Calculated properties

compound	symmetry	case	functional	remark	result
orthorhombic AgCuSn	Amm2, orthorhombic	-	SCAN+rVV10	doubtful: it includes the strain energy of another functional's geometry	formation enthalpy 0.20 eV per atom
monoclinic SnPbBiSbO₄Cl₂	Cm, monoclinic	superlattice with 2/2 periodicity	DFT (LDA)	-	mean atomic volume 17.8 Å^3/atom
rhombohedral barium zirconium borate(0001) surface	R-3c, rhombohedral	outermost layer half a plane of Ba, subsurface BO₃	DFT (r2SCAN)	-	Δz of surface Ba (positive away from the slab center) -0.68 angstrom
tetragonal YBi(PO₄)₂	I-4m2, tetragonal	missing O atom (V_O), lattice site 8i, frac. coords [0.32, 0, 0.1]	r2SCAN with HSE06 band edges	further charges may be stable	emission linewidth at 300 K for hole capture by the -1 charge state 0.72 eV